DFT results

When monoclinic La5Pt2Ge5 [C2/m] is calculated with r²SCAN, the mean interband ε2 from 800 to 2500 nm is 33.

When cubic Ba2PdAg [Fm-3m] is calculated with r²SCAN, the mean interband ε2 from 800 to 2500 nm is 0.66.

We ran r²SCAN on monoclinic PdAg2Au8 [C2/m] and found that its mean interband ε2 from 800 to 2500 nm is 12.

We ran r²SCAN on monoclinic La2Ga2Ge [C2/m] and found that its mean interband ε2 from 800 to 2500 nm is 27.

We ran r²SCAN on tetragonal Hf2Pt9Ge [P4/mmm] and found that its mean interband ε2 from 800 to 2500 nm is 23.

When tetragonal Ti2NbAuN [P4/mmm] is calculated with r²SCAN, the mean interband ε2 from 800 to 2500 nm is 38.

We ran r²SCAN on hexagonal Ni6RhIr [P-6m2] and found that its mean interband ε2 from 800 to 2500 nm is 54.

When Nb5GaSn2 [I4/mcm] is calculated with r²SCAN, the mean interband ε2 from 800 to 2500 nm is 40.

When tetragonal Au6ZnGe [I4/mmm] is calculated with r²SCAN, the mean interband ε2 from 800 to 2500 nm is 54.

When monoclinic PtSn2 [P21/c] is calculated with r²SCAN, the mean interband ε2 from 800 to 2500 nm is 35.

When rhombohedral Ba2Ni9B6 [R-3c] is calculated with r²SCAN, the mean interband ε2 from 800 to 2500 nm is 27.

We ran r²SCAN on orthorhombic Pd5PtSb2 [Pbam] and found that its mean interband ε2 from 800 to 2500 nm is 19.

We ran r²SCAN on CuAu12Al6 [R-3] and found that its mean interband ε2 from 800 to 2500 nm is 63.

We ran r²SCAN on tetragonal HfAgGe [I4/mmm] and found that its mean interband ε2 from 800 to 2500 nm is 24.

When orthorhombic Ag2Au6Ge [Cmmm] is calculated with r²SCAN, the mean interband ε2 from 800 to 2500 nm is 50.

When monoclinic Ba3Au2Sb2 [C2/m] is calculated with r2SCAN+rVV10, the mean interband ε2 from 800 to 2500 nm is 10.

We ran r²SCAN on Pd8CuAl2 [C2/m] and found that its mean interband ε2 from 800 to 2500 nm is 39.

We ran r²SCAN on orthorhombic Ag2Au3In [Pmmn] and found that its mean interband ε2 from 800 to 2500 nm is 47.

When orthorhombic Co2Pt [Cmcm] is calculated with r²SCAN, the mean interband ε2 from 800 to 2500 nm is 47.

When tetragonal SrCoZn2Ga [P4/mmm] is calculated with r²SCAN, the mean interband ε2 from 800 to 2500 nm is 10.

We ran r²SCAN on orthorhombic Y4RuZn3 [Pmmm] and found that its mean interband ε2 from 800 to 2500 nm is 24.

When orthorhombic LaPt2Al [Pnma] is calculated with r²SCAN, the mean interband ε2 from 800 to 2500 nm is 34.

We ran r²SCAN on monoclinic Sc6SiP2S3 [C2/m] and found that its mean interband ε2 from 800 to 2500 nm is 4.7.

When tetragonal Ba2SrAlO [P4/mmm] is calculated with r2SCAN+rVV10, the mean interband ε2 from 800 to 2500 nm is 16.